compound & symmetry & case & method & remark & result \\
\hline
MgSc8 & Fmmm & - & r2SCAN meta-GGA & - & states at the Fermi level per eV per atom of its element (Sc 3d) 0.68 \\
GaTe0.25S0.75 & P63/mmc & chemically disordered alloy & r²SCAN+rVV10 & - & formation energy -0.7 eV/atom \\
ZrSb4O12 & I4/mmm & - & r2SCAN meta-GGA & - & shear modulus 107 GPa; Young's modulus 263 GPa; Poisson ratio 0.23; density 5.86 g/cm³; hydrostatic bulk modulus 163 GPa; universal anisotropy index 0.43 \\
Y4CNS2 & P2/m & - & HSE06 hybrid DFT & doubtful: it includes the strain energy of another functional's geometry & formation energy -1.8 eV/atom \\
PbNpP2O8 & R-3 & - & r2SCAN meta-GGA & - & electron density of states mass 7.9 m_e; effective density of conduction states at 300 K 5.6e+20 per cm³; distance to the next conduction band of its spin 0.06 eV; distance to the conduction bottom of the other spin 0.39 eV; hole mass 25 m_e; hole density of states mass 16 m_e \\
PdGa/H-terminated diamond(100) stack & - & - & r2SCAN meta-GGA & - & interface energy 1.28 J/m² \\
Al2CuLiSe4 & I-4 & - & PET-MAD-S 1.6+D3(BJ) (machine-learned potential) & - & lowest optical phonon at the zone centre (negative if imaginary) 66.83 cm⁻¹ \\
InCuI2Br2 & P1 & - & r²SCAN+rVV10 shifted to the HSE06 gap & - & refractive index at long wavelengths 2.10; electronic permittivity 4.41; refractive index at 589 nm 2.23; birefringence at long wavelengths 0.086; birefringence at 589 nm 0.119; onset of direct absorption at 1 per μm 2.55 eV \\
AgIr3Ba4 & Pm & - & r2SCAN meta-GGA & - & unscreened plasma energy of free electrons 1.60 eV; least unscreened plasma energy over polarisations 0.94 eV; lowest plasmon 9.35 eV; sunlight absorbed by an opaque piece 53 %; daylight through a 10 nm film 29 %; width of hyperbolic range 0.00 eV \\
PdCs4 & I4/mmm & - & r²SCAN+rVV10 & - & magnetic moment 0.0 μB/atom \\
Ti2PtBa4O10 & Cmce & Pt-on-Ti antisite, in the growth that favours it most & r²SCAN with HSE06 band edges & further charges may be stable & formation energy with Fermi level at valence band top (charge 0) 0.00 eV \\
YAcPuO6 & P-31c & - & r²SCAN+U & - & magnetic moment 0.2 μB/atom \\
CoRu3Sc2 & R-3m & - & BEEF-vdW & - & magnetic moment 0.1 μB/atom \\
Ca2TiIrO6 & P21/c & - & HSE06 hybrid DFT & - & calculated least direct gap 1.17 eV \\
(110)-oriented Fe2NiSe4 surface & C2/m & 9.9 Å film & r2SCAN meta-GGA & doubtful & surface energy 0.3 J/m2 \\
CoFeLa2Ge4 & Amm2 & - & r2SCAN meta-GGA & - & nearest neighbours (Co–Ge) 2.30 Å; nearest neighbours (Fe–Ge) 2.37 Å; nearest neighbours (La–Ge) 3.17 Å \\
UCa2K3O6 & C2/m & - & r²SCAN+U & - & mean on site force constant (K) 53 N/m; mean on site force constant (Ca) 141 N/m; mean on site force constant (U) 497 N/m; mean on site force constant (O) 126 N/m \\
LiNb3O8 & P21/c & holes & HSE06+SOC & - & Seebeck coefficient at 300 K (doping 1e+18 per cm³) 668 μV/K; Seebeck coefficient at 300 K (doping 1e+19 per cm³) 470 μV/K; Seebeck coefficient at 300 K (doping 1e+20 per cm³) 275 μV/K \\
Rh3Ti4 & R-3 & - & r2SCAN meta-GGA & - & mean Bader charge (Ti) 1.20 e; mean Bader charge (Rh) -1.61 e \\
Fe6OF11 & P1 & - & r²SCAN+U & - & shear modulus 37.0 GPa; Young's modulus 100 GPa; Poisson ratio 0.35; density 4.30 g/cm³; hydrostatic bulk modulus 113 GPa; universal anisotropy index 1.7 \\
ordered Mg0.5Cd0.5Te0.5Se0.5 & I212121 & - & r²SCAN+rVV10 & - & electron effective mass 0.18 m_e \\
Sc6PS2 & C2/m & - & r2SCAN meta-GGA & - & resistivity times mean free path along worst axis 34.1 ×10⁻¹⁶ Ω m² \\
Ce2Pd9Sb3 & Cmcm & - & r2SCAN meta-GGA & - & magnetic moment 0.0 μB/atom \\
ZnIr3RhB3 & Pmmm & - & r2SCAN meta-GGA & - & permittivity at 633 nm (ε1) 4.4; permittivity at 633 nm (ε2) 15 \\